Simulation summary

compound, space group, functional, result
FeRhIrPd, "P4mm, no. 99", r2SCAN, ρλ product along the least favorable axis 22.0 ×10⁻¹⁶ Ω m²
Ca2Mg3Ga, "Cm, no. 8", r2SCAN, ρλ product along the least favorable axis 34.6 ×10⁻¹⁶ Ω m²
AgAuZn3, "Pnma, no. 62", r2SCAN, ρλ product along the least favorable axis 12.7 ×10⁻¹⁶ Ω m²
Ta2CoNiIr2Zn2, "P-4m2, no. 115", r2SCAN, ρλ product along the least favorable axis 16.3 ×10⁻¹⁶ Ω m²
Ba4IrAuBr2, "P2/m, no. 10", r2SCAN+rVV10, ρλ product along the least favorable axis 84.1 ×10⁻¹⁶ Ω m²
Mg2Sn3, Imma, r2SCAN, ρλ product along the least favorable axis 12.1 ×10⁻¹⁶ Ω m²
LaFeGa2, "Cmmm, no. 65", r2SCAN, ρλ product along the least favorable axis 104 ×10⁻¹⁶ Ω m²
Sc5RhAu4, "P4/mmm, no. 123", r2SCAN, ρλ product along the least favorable axis 13.3 ×10⁻¹⁶ Ω m²
ScHf2As3, "C2/m, no. 12", r2SCAN, ρλ product along the least favorable axis 35.9 ×10⁻¹⁶ Ω m²
Ca2NiIn8, "P4/mmm, no. 123", r2SCAN, ρλ product along the least favorable axis 19.7 ×10⁻¹⁶ Ω m²
Sr2AuIn, P4/mmm, r2SCAN, ρλ product along the least favorable axis 19.3 ×10⁻¹⁶ Ω m²
V3Mn8Ga, "P3m1, no. 156", r2SCAN, ρλ product along the least favorable axis 51.5 ×10⁻¹⁶ Ω m²; transport spin polarization 54 %
SnNbS2, "P-6m2, no. 187", r2SCAN, ρλ product along the least favorable axis 71.0 ×10⁻¹⁶ Ω m²
Mn2Te3, P21/m, r2SCAN, ρλ product along the least favorable axis 38.3 ×10⁻¹⁶ Ω m²; transport spin polarization 97 %
MgNi2As2, "C2/m, no. 12", r2SCAN, ρλ product along the least favorable axis 15.8 ×10⁻¹⁶ Ω m²
La3Sn5, "Cmcm, no. 63", r2SCAN, ρλ product along the least favorable axis 34.5 ×10⁻¹⁶ Ω m²